According to r2SCAN, ordered Sc0.6Ga0.2Al0.2N (space group I4mm, no. 107) (remark: without LO-TO splitting) has a highest zone-center phonon frequency of 784 cm⁻¹.
According to r2SCAN, Pd2ScMg2 (space group C2/m, no. 12) (+1.6% uniaxial strain along [001], other dimensions held) (remark: without LO-TO splitting) has a highest zone-center phonon frequency of 274 cm⁻¹.
According to PET-OMat-S (machine-learned potential), AlFeNbMg (space group F-43m, no. 216) (remark: without LO-TO splitting) has a highest zone-center phonon frequency of 372 cm⁻¹.
According to MACE-MPA-0 (machine-learned potential), ordered Zr2Ge0.5Si0.5 (space group I422, no. 97) (remark: without LO-TO splitting) has a highest zone-center phonon frequency of 227 cm⁻¹.
At the SevenNet-0 (machine-learned potential) level, Mg2Cd4S3Se3 (space group P2/m) (remark: without LO-TO splitting) shows a highest zone-center phonon frequency of 264 cm⁻¹.
According to HSE12, Co2Si2Ge (space group P-3m1, no. 164) (remark: without LO-TO splitting) has a highest zone-center phonon frequency of 423 cm⁻¹.
According to PBEsol, ordered MgSe0.25Te0.75 (space group Pm, no. 6) (remark: without LO-TO splitting) has a highest zone-center phonon frequency of 282 cm⁻¹.
At the GFN1-xTB (tight binding) level, CdPb3SeTe3 (space group Cm, no. 8) (remark: without LO-TO splitting) shows a highest zone-center phonon frequency of 159 cm⁻¹.